DFT results

r²SCAN+rVV10 run on orthorhombic ScSi(001)/rhombohedral AlF₃(01-12) interface finished: shortest interatomic distance across the interface = 2.02 Å, interface dipole (ID) = -1.02 eV
DFT-r2SCAN run on WRu2Ni [P4/mmm], +1% uniaxial strain along [001] finished: lowest ω_opt(Γ) (< 0 if imaginary) = 110.8 1/cm
vdW-DF-cx run on CaAgSb [F-43m] (remark: doubtful: the gap is so narrow that the bands may be inverted) finished: effective mass of electrons = 0.40 m_e
DFT-r2SCAN run on Zr₂PdZn₂ [P4/mbm] finished: E_form = -0.4 eV/atom